Simulation summary

We ran DFT (r2SCAN) on CrPt$_{5}$Ge$_{6}$ (chromium platinum germanide) (space group P2$_{1}$/m) and found that its conventional cell volume (24 atoms) is 390.5 Å³.

We ran DFT (r2SCAN) on half-Heusler TiPdGe and found that its conventional cell volume is 207.6 Å³ and its number of atoms in the cell is 12.

We ran DFT (r2SCAN) on Na (space group Im-3m) and found that its conventional cell volume (2 atoms) is 75.41 Å³ and its volume per atom is 37.71 Å³.

We ran PET-OMat-S (machine-learned potential) on CoNiSe$_{2}$ (cobalt nickel selenide) (space group P-3m1) and found that its conventional cell volume is 60.05 Å³, its number of formula units Z is 1 and its volume per atom is 15.01 Å³.

We ran DFT (r2SCAN) on PdBe$_{2}$ intermetallic (space group I4/mmm) and found that its conventional cell volume (6 atoms) is 68.28 Å³.

When CoTa2O7 (space group P21/m) is calculated with r2SCAN+U+rVV10, the conventional cell volume (20 atoms) is 223.0 Å³ and the volume per atom is 11.15 Å³.

We ran r2SCAN+rVV10 on Zr$_{3}$S (zirconium sulfide) (space group P4$_{2}$/n) and found that its conventional cell volume (32 atoms) is 612.2 Å³.

When monoclinic F₂I₄Rb₂Ti (space group No. 12) is calculated with r2SCAN+rVV10, the conventional cell volume (Z = 2) is 619.4 Å³.

When CaMgPd2Al2 (space group P-3m1) is calculated with DFT (r2SCAN), the conventional cell volume is 116.2 Å³, the number of atoms in the cell is 6 and the volume per atom is 19.36 Å³.

We ran MACE-MPA-0 (machine-learned potential) on PbTa2O6 (space group P4/mmm) and found that its conventional cell volume (9 atoms) is 128.7 Å³.

When NaTaSe3 (space group R3c) is calculated with DFT (LDA), the conventional cell volume (hexagonal axes) is 694.7 Å³ and the number of formula units Z is 6.

When ScNi$_{2}$Zn intermetallic (space group P4/mmm) is calculated with MACE-MPA-0 (machine-learned potential), the conventional cell volume (4 atoms) is 55.54 Å³.

When CoNi$_{4}$Al$_{3}$ intermetallic (space group Cmmm) is calculated with SevenNet-0 (machine-learned potential), the conventional cell volume is 186.8 Å³, the number of atoms in the cell is 16 and the volume per atom is 11.67 Å³.

When GaAlB$_{2}$N$_{4}$ (space group Cm) is calculated with PET-OMat-S+D3(BJ) (machine-learned potential), the conventional cell volume is 132.6 Å³ and the number of formula units Z is 2.

We ran DFT (PBEsol) on AgGaGeSe$_{4}$ (space group I-4) and found that its conventional cell volume (Z = 2) is 341.2 Å³ and its volume per atom is 24.37 Å³.

When scheelite-type lithium lutetium fluoride is calculated with rVV10, the conventional cell volume (24 atoms) is 283.2 Å³.

When MnFeNi4Ga2 (space group P4/mmm) is calculated with HISS (remark: doubtful: it relaxed to a cell whose proportions differ from the given one's by over 8%), the conventional cell volume is 97.18 Å³ and the number of formula units Z is 1.

When TaNbO$_{5}$ (tantalum niobium oxide) (space group P2$_{1}$/m) is calculated with DFT (PBE), the conventional cell volume is 199.1 Å³, the number of formula units Z is 2 and the volume per atom is 14.22 Å³.

We ran PET-OMat-S (machine-learned potential) on TiRhCoTl intermetallic (space group I-4m2) and found that its conventional cell volume is 124.7 Å³ and its number of atoms in the cell is 8.

When AuAg$_{4}$Al intermetallic (space group Cmmm) is calculated with WC, the conventional cell volume is 200.4 Å³ and the number of atoms in the cell is 12.

When KLiNb$_{2}$O$_{6}$ (potassium lithium niobium oxide) (space group R3) is calculated with HSE06+D3, the conventional cell volume (hexagonal axes) is 359.4 Å³ and the number of formula units Z is 3.

We ran PET-OMATPES (a learned potential that was trained on r2SCAN), at its own relaxed structure and not DFT's on monoclinic zinc tungstate and found that its conventional cell volume is 132.2 Å³, its number of atoms in the cell is 12 and its volume per atom is 11.02 Å³.

When Co$_{3}$Ag intermetallic (space group Pm-3m) is calculated with MACE-MPA-0 (machine-learned potential), the conventional cell volume (Z = 1) is 50.52 Å³.

When Pb$_{4}$S$_{3}$Se (space group Imma) is calculated with DFT (PBEsol), the conventional cell volume is 842.5 Å³ and the number of formula units Z is 4.